Simulation summary

[r2SCAN] tetragonal ScPt2Zn4 (space group P42/mnm): ρλ figure of merit along the worst transport axis = 16.8 ×10⁻¹⁶ Ω m²
[HSE06] tetragonal Ga2AlSb3 (space group I-4m2), Mg_Ga: E(0/1-) - E_VBM = 0.02 eV, E_CBM - E(0/1-) = 1.16 eV
[HSE06+D3] AlB2-type tantalum diboride: formation enthalpy = -0.81 eV atom⁻¹ [experimental value: formation enthalpy = -209.2 kJ/mol (298 K)]
[r2SCAN] orthorhombic CaLaGaO4 (space group Pnma), 300 K: 50% thermal conductivity accumulation frequency = 54 1/cm, 90% thermal conductivity accumulation frequency = 144 1/cm
[r²SCAN+D3(BJ)-ATM] Cs3KAu2P2 (space group Pm): mean atomic volume = 32.9 Å³ per atom
[r²SCAN shifted to the HSE06 gap+SOC] rhombohedral H3SI (space group R3m): refractive index n (λ → ∞) = 2.09, clamped-ion dielectric permittivity ε(∞) = 4.36, n(589 nm) = 2.18, double refraction at long wavelengths = 0.236, birefringence at 589 nm = 0.276, Abbe number = 17
[r²SCAN+rVV10] C20H28NiS6 (space group P-1): electron mass in a direction 10° away from the perpendicular to the b–c plane = 1.1 m_e, conduction-band effective mass at 2° to the b direction = 6.8 m_e
[r2SCAN] Ca3RuO6 (space group P21/c): magnetic moment per atom = 0.20 μB/atom
[the RPA on a second structure type (on r²SCAN's orbitals)] antifluorite K2O (space group Fm-3m): RPA relative energy of the rutile structure = 72 meV per atom, magnitude of the RPA total-energy difference relative to the rutile phase = 72 meV per atom
[r2SCAN] orthorhombic silver orthothiophosphate (space group Pmn21), (110) slab, Ag-terminated, with AgS2 beneath: surface energy = 0.20 J m-2
[r2SCAN] tetragonal CrNi2Ir (space group P4/mmm): Fermi-level density of states g(E_F) in the presence of SOC = 0.99 per eV per atom, spin-orbit-corrected cohesive energy E_coh = 4.83 eV atom⁻¹
[r2SCAN] tetragonal YZrRuIr (space group P4mm): formation enthalpy = -0.75 eV atom⁻¹
[r2SCAN] SrRh4P3 (space group P4/mmm), +3.6% shear strain between [110] and [001]: density of states N(E) averaged over approximately E_F ± 0.2 eV = 0.331 states/eV per atom, energy difference ΔE with respect to the unstrained lattice = 2.777 meV per atom, shearing stress (τ) = 1.537 GPa
[optB86b-vdW] hexagonal CuAg (space group P6/mmm): frequency of the lowest Γ-point optical mode (negative values denote imaginary frequencies) = -63.24 1/cm
[r2SCAN] La2CoGa4Sn2 (space group I4/mmm): Fermi-level density of states g(E_F) in the presence of SOC = 0.39 per eV per atom
[r2SCAN] rhombohedral Zr3Al4C6 (space group R-3m): α_V/3 at 1000 K = 7.9 10⁻⁶/K, α_V/3 at 1300 K = 8.0 10⁻⁶/K
[r2SCAN] hexagonal barium hexagallate (space group P63mc): electron mass m* in the basal (ab) plane = 0.28 m_e, electron effective mass along [001] = 0.29 m_e
[r2SCAN] monoclinic NiRuSi2 (space group P21): ω_p = 1.01 eV, root-mean-square Fermi velocity = 2.16 ×10⁵ m/s, ρ_0 × λ = 115 ×10⁻¹⁶ Ω m², smallest intraband plasma frequency = 0.66 eV, ω_p,max = 1.48 eV, ρλ along the most favorable axis = 61.1 ×10⁻¹⁶ Ω m²
[HSE06] orthorhombic Hf2TiN (space group Cmmm): mean atomic volume = 16.4 Å³ per atom
[BEEF-vdW] monoclinic In4Sb3P (space group Cm), under uniaxial strain of +2% in the [001] direction: mean atomic volume = 34.9 Å³ per atom
[r2SCAN] monoclinic Ni4Ge3As9 (space group Cm): mean atomic volume = 17.8 Å³ per atom
[r²SCAN+rVV10] Pna21 CdP2(100) on I41/amd In2S3(001): separation work = 0.54 J m-2, shortest interatomic distance across the interface = 2.61 Å, interface dipole = -0.40 eV
[r2SCAN] Zr5Zn4 (space group I4/mmm): plasma frequency anisotropy ω_p,mid/ω_p,max along the principal axes = 1, solar absorptance α_s (flat surface) = 44 %, visible light transmission (VLT) at 200 nm film thickness = 0.00 %, Q_LSP (−ε′/ε″) at 555 nm = 0.03, reflectivity at 555 nm = 58 %, ΔR between polarizations at 555 nm = 4 points
[r2SCAN] NaSr3Gd(PO4)3F (space group P-3), 155Gd Mössbauer spectrum: gadolinium isomer shift δ_IS (rel. to source in SmPd3 matrix) = 0.63 mm/s, Gd quadrupole coupling constant = -2.82 mm/s, EFG V_zz (Gd) = -6.41 ×10²¹ V/m², (V_xx − V_yy)/V_zz at the Gd site = 0.00